Calculated properties

| compound | symmetry | case | theory | remark | result |
|---|---|---|---|---|---|
| CrPt9Au2 | P4/mmm, No. 123 | using the CrPt9Cu2 cell parameters | PBEsol+DMFT | - | maximum PM-phase persistent d-shell moment 2.790 μ_B; largest instantaneous d-shell moment m_inst 3.208 μ_B |
| SnIrSe | P2_1/c, No. 14 | - | DFT-r2SCAN | - | maximum directional lattice thermal conductivity at 300 K from the Boltzmann transport equation with r2SCAN 14.19 W/(m·K) |
| a-Zr73Co27 | - | - | DFT-r2SCAN | a learned potential made the glass | harmonic specific heat at 500 K 0.297 J/g·K; harmonic specific heat at 600 K 0.298 J/g·K |
| LaNiAs2 | Cmcm | - | DFT-r2SCAN | - | Drude plasma energy ħΩ_p 4.12 eV; root mean square (RMS) electron velocity on the Fermi surface 5.27 ×10⁵ m/s; product of electrical resistivity ρ and carrier mean free path λ 17.3 ×10⁻¹⁶ Ω m²; lowest free-carrier plasma energy 1.87 eV; maximum plasma frequency 5.72 eV; ρλ product along the best axis 9.88 ×10⁻¹⁶ Ω m² |
| Ba2HgBiAs | Cmc2_1, No. 36 | - | DFT-HSE06 | - | calculated band-gap energy 0.06 eV |
| CrZrSe3 | R-3, No. 148 | - | DFT-r2SCAN | - | Js 0.41 T; electron spin polarisation at εF 100 % |
| ZrNiSi | P6_3mc, No. 186 | - | PET-OMat-S (machine-learned potential) | - | volume per atom 15.3 Å³/atom |
| SrAu2P4 | Fddd | electrons | r2SCAN+SOC | The undoped crystal's own electrons and holes change the coefficient by 10 μV/K or more up to 10¹⁸ per cm³ at 300 K, up to 10²⁰ at 600 K and up to 10²⁰ at 900 K, and the second set's often at heavier doping and lower temperature too. Those values, of which some even have their sign reversed, hang on the gap, and on giving electrons and holes the same relaxation time. r2SCAN usually makes a gap too narrow. HSE06 gives these bands a gap of 0.45 eV | thermoelectric power at 300 K and a carrier density of 1e+18 cm⁻³ -261 uV/K; thermoelectric power at 300 K and a carrier density of 1e+19 cm⁻³ -262 uV/K; thermoelectric power at 300 K and a carrier density of 1e+20 cm⁻³ -133 uV/K; thermoelectric power at 300 K and a carrier density of 1e+21 cm⁻³ -43 uV/K |